Simulation summary

formula & symmetry & functional & result \\
\hline
Al4CN2O & I-42m & HSE06 & unit cell volume 172.1 Å³; number of formula units Z 2; volume per atom 10.76 Å³ \\
Au2CuAs & P4/mmm & PET-MAD-S 1.6 (machine-learned potential) & conventional cell volume 66.83 Å³; number of atoms in the cell 4 \\
IrFe$_2$Mn & Amm2 & r2SCAN & unit cell volume (Z = 4) 212.2 Å³ \\
Ru$_2$WP & P4/mmm & r2SCAN & unit-cell volume 53.64 Å³; number of atoms in the cell 4 \\
Zn3S2Se & P3m1 & Stillinger-Weber (force field) & conventional cell volume (12 atoms) 249.8 Å³; volume per atom 20.81 Å³ \\
WIr4Ag3 & I4/mmm & HSEsol & volume of the conventional unit cell (Z = 2) 238.9 Å³ \\
AlGa$_5$N$_4$As$_2$ & Cm & PET-OMat-S (machine-learned potential) & unit cell volume (24 atoms) 353.9 Å³; volume per atom 14.74 Å³ \\
CuAl2-type In$_2$Ag & - & vdW-DF-cx & volume of the unit cell (12 atoms) 263.9 Å³; volume per atom 22.00 Å³ \\
RbCsH$_2$I$_4$ & I422 & r2SCAN & cell volume 652.2 Å³; number of atoms in the cell 16 \\
AuY$_2$P & Cmcm & r2SCAN & cell volume (16 atoms) 378.7 Å³ \\
Ag$_3$Co & Cmmm & PBEsol & unit cell volume (8 atoms) 122.6 Å³ \\
AlPtMo$_6$ & Pm$\bar{3}$ & PBEsol & volume of the conventional unit cell 120.8 Å³; number of formula units Z 1; volume per atom 15.10 Å³ \\
Si3Ge & C2/m & LDA & unit cell volume (16 atoms) 320.8 Å³ \\
Ti17Ta3PtAu11C16 & P-3m1 & r2SCAN & unit cell volume 614.4 Å³; number of atoms in the cell 48; volume per atom 12.80 Å³ \\
Ta$_2$CSe$_2$ & C2/m & r²SCAN+D3(BJ)-ATM & unit-cell volume 175.1 Å³; number of formula units Z 2 \\
RuNiLaBaO$_6$ & F$\bar{4}$3m & r2SCAN & volume of the unit cell (Z = 4) 496.4 Å³ \\